First-principles data

BaFe₂IrO₆(O₂) (P-1) | DFT-r2SCAN | average volume per atom: 12.8 Å^3/atom
LaScGe (P4/nmm) | DFT-r2SCAN | reflectivity for light of wavelength 450 nm: 47 % | reflectivity for light of wavelength 550 nm: 48 % | reflectivity for light of wavelength 633 nm: 45 % | reflectivity for light of wavelength 650 nm: 45 %
SmTiO₃ (Pnma), at 300 kelvin | r2SCAN+U | frequency below which phonons contribute 50% of κL in 100 nm grains: 76 1/cm | frequency below which phonons contribute 90% of κL in 100 nm grains: 324 1/cm
Zn₄MnSe₅ (Cm) | DFT-r2SCAN | B/G ratio: 2.40 | longitudinal wave velocity: 4.37 km s⁻¹ | vt: 2.26 km s⁻¹ | average elastic wave velocity vm: 2.53 km s⁻¹ | characteristic Debye temperature Θ: 264 K | minimum lattice thermal conductivity κ_min: 0.61 W/m-K
h-BN (P63/mmc), B on N's site | DFT-HSE06 (remark: B_N(+1) may not be converged; shallow levels aren't counted) | highest charge state in which the defect is stable: 1 e
non-crystalline ZnO-SnO₂-In₂O₃ (molar ratio 46.9:41.3:11.7) | DFT-r2SCAN (remark: a learned potential made the glass) | zero-frequency dielectric constant: 15.600
molybdenite (MoS₂) (P6₃/mmc), defect pair of Se on the S site and Cl on the S site (Se_S–Cl_S) | DFT-HSE06 | binding energy Eb (p-type limit, EF = Ev, energy cost of separating the pair): 0.00 eV | binding energy Eb (EF = Ev + Eg/2, energy cost of separating the pair): 0.00 eV
Y₄GaSn₃ (Pmm2) | DFT-r2SCAN | gallium electric field gradient (Vzz): -5.67 ×10²¹ V/m² | asymmetry parameter η of the Ga EFG tensor: 0.56 | Ga NQCC (absolute value): 23.4 MHz | highest Ga NQR frequency: 12.3 MHz
Cr3O4 (I41/amd) | r2SCAN+U | net spin moment: 0.00 Bohr magnetons per atom
PrPS (Pnma), at 300 kelvin | DFT-r2SCAN | frequency below which phonons contribute 50% of κL in 100 nm grains: 76 1/cm | frequency below which phonons contribute 90% of κL in 100 nm grains: 154 1/cm
Pd₂Cu₃Ga₈ (Cmmm), (010) surface plane, t_film = 12.3 Å | r2SCAN+SOC | workfunction: 4.44 eV
AcPdI (R-3m) | r2SCAN+rVV10 | energy above hull (E_hull): 22 meV atom⁻¹ | E_coh: 4.51 eV atom⁻¹ | mass density: 7.29 g/cm3 | DFT+SOC formation energy: -1.253 eV atom⁻¹
La₆SbS₄ (Cmcm) | r2SCAN+rVV10 | La-5d N(EF) per eV per La atom: 0.95 | La-4f N(EF) per eV per La atom: 0.15 | Sb-5s N(EF) per eV per Sb atom: 0.006 | Sb-5p N(EF) per eV per Sb atom: 0.074 | S-3p N(EF) per eV per S atom: 0.068
V₂MoMn (Pmma) | HSE12 | density of states within about 0.4 eV of the Fermi energy: 0.424 states/eV per atom
Li₄Ta₃NbO₁₂ (R3), O vacancy (V_O), Wyckoff site 9b, x = 0.05, y = 0.34, z = 0.61, growth conditions minimizing the defect formation energy | r2SCAN with HSE06 band edges (remark: further charges may be stable) | E_form (EF at midgap): -0.24 eV
Li₂LaCeS₄ (P2/m) | DFT-r2SCAN | Ce atomic magnetic moment μ(Ce): 0.99 μB
BaAuTl₃ (I4mm) | DFT-r2SCAN | modulus of rigidity: 12 GPa | tensile modulus: 33 GPa
film of Cr (110) on Ga₂O₃ (100) (β-gallia type) | r2SCAN+rVV10 (remark: this method failed a lab check: a work of adhesion's change between two substrates) | interfacial work of separation: 1.34 J/m² | work of adhesion Wad (at most 2γ_metal): 1.34 J/m² | wetting angle: 125 °
LaAlPAs (R3m) | DFT-PBEsol (remark: doubtful) | mean electronic dielectric constant ε∞: 11.12 | isotropically averaged refractive index n(λ → ∞): 3.335
Ti3P-type Ta₃Si | DFT-r2SCAN | bulk modulus: 221 GPa
Ti6PtZn (Pm-3) | DFT-r2SCAN | average Bader volume of Ti: 13.0 Å³ | average Bader volume of Pt: 28.0 Å³ | average Bader volume of Zn: 21.6 Å³
BaSm2PtO5 (No. 127), Mg substitutional on Sm, in the growth that favours it most | r2SCAN with HSE06 band edges (remark: further charges may be stable) | ΔEf(q = 0) with the Fermi energy at the VBM: 1.73 eV | ΔEf(q = -1) with the Fermi energy at the VBM: 2.37 eV
C15 TaV2 (Fd-3m) | PBEsol + SOC | unscreened plasma frequency: 3.3 eV | rms Fermi velocity: 0.20 ×10⁶ m/s | spin-summed Fermi-level DOS: 1.54 per eV per atom | electron–phonon coupling constant λ: 0.67 | transport electron-phonon coupling constant: 0.73 | median phonon energy weighted by α_tr²F(ω)/ω: 26 meV
Pd₂Pt₂Zn (Immm) | DFT-r2SCAN | imaginary dielectric function ε2 (interband only) at 0.5 eV: 96 | imaginary dielectric function ε2 (interband only) at 0.75 eV: 71 | imaginary dielectric function ε2 (interband only) at 1 eV: 57 | imaginary dielectric function ε2 (interband only) at 1.25 eV: 44 | imaginary dielectric function ε2 (interband only) at 1.5 eV: 36 | imaginary dielectric function ε2 (interband only) at 2 eV: 23